Simulation summary

At the r²SCAN level, BiMnO (space group #166) shows a unit cell volume (hexagonal axes) of 341.6 Å³, a number of formula units Z of 6 and a volume per atom of 18.98 Å³.
According to GGA-PBEsol, MgYCo4 (space group F-43m) has a volume of the conventional unit cell of 330.5 Å³ and a number of atoms in the cell of 24.
At the r²SCAN level, Ni3O4 (space group #65) shows a unit-cell volume (14 atoms) of 136.6 Å³.
According to PET-OMat-S (machine-learned potential), SnCu3 (space group #221) has a cell volume of 58.10 Å³ and a number of atoms in the cell of 4.
At the GFN1-xTB (tight binding) level, Ge5Si9 (space group #160) shows a unit cell volume (hexagonal axes, Z = 3) of 957.9 Å³ and a volume per atom of 22.81 Å³.
According to r2SCAN+rVV10, ordered Rb0.7K0.3Cl (space group #8) has a unit cell volume (40 atoms) of 1507 Å³.
According to r²SCAN, MgAgIn2 (space group I4/mmm) has a cell volume V (Z = 4) of 345.3 Å³ and a volume per atom of 21.58 Å³.
At the GGA-PBEsol level, BiNbLi2O6 (space group #148) shows a volume of the conventional unit cell (hexagonal axes) of 336.1 Å³ and a number of formula units Z of 3.
At the r2SCAN+U level, Fe3CuLu4O12 (space group #2) shows a unit cell volume (Z = 1) of 216.6 Å³.
According to GGA-PBE, galena (lead sulphide) (space group #225) has a cell volume V (8 atoms) of 216.4 Å³.
According to r²SCAN, NiPrSi2 (space group #63) has a unit cell volume of 279.4 Å³ and a number of formula units Z of 4.
At the PET-OMat-S (machine-learned potential) level, Ga3AlN2P2 (space group #156) shows a unit-cell volume of 128.2 Å³, a number of formula units Z of 1 and a volume per atom of 16.03 Å³.
At the r²SCAN level, Pt2NpGeSi (space group #129) shows a volume of the conventional unit cell (10 atoms) of 181.9 Å³.
According to r²SCAN, Zn2Ag3Nb (space group #123) has a unit cell volume of 96.84 Å³ and a number of formula units Z of 1.
According to MACE-MPA-0 (machine-learned potential), yttrium tribromide (space group #176) (remark: doubtful: it relaxed to a cell whose proportions differ from the given one's by over 8%) has a unit-cell volume (8 atoms) of 275.6 Å³ and a volume per atom of 34.45 Å³.
According to rVV10, C6H12N2PdS4 (space group #2) has a cell volume (Z = 1) of 276.7 Å³.
At the r²SCAN level, TaIr4Ge (space group Cmmm) shows a conventional cell volume (24 atoms) of 378.7 Å³.
At the GGA-PBEsol level, Cs3RbAu7Sn2 (space group R3m) shows a unit cell volume (hexagonal axes, Z = 3) of 1186 Å³ and a volume per atom of 30.40 Å³.
At the GGA-PBEsol level, WZr3Se6 (space group #148) shows a unit cell volume (hexagonal axes) of 633.4 Å³ and a number of atoms in the cell of 30.
According to GGA-PBEsol, In4NAs3 (space group #160) has a cell volume (hexagonal axes, 24 atoms) of 608.1 Å³ and a volume per atom of 25.34 Å³.
At the r²SCAN level, Sr2SeTe (space group #129) shows a unit cell volume of 319.6 Å³, a number of formula units Z of 2 and a volume per atom of 39.95 Å³.
At the r2SCAN+U level, Sr2Fe2F10·H2O (space group Cmce) shows a unit cell volume (136 atoms) of 1678 Å³.
According to PET-MAD-S 1.6+D3(BJ) (machine-learned potential), ordered Al0.625Ga0.375N (space group #8) has a cell volume of 341.7 Å³, a number of atoms in the cell of 32 and a volume per atom of 10.68 Å³.
At the r²SCAN level, Au16PdY15 (space group #225) shows a volume of the conventional unit cell (Z = 4) of 2902 Å³ and a volume per atom of 22.67 Å³.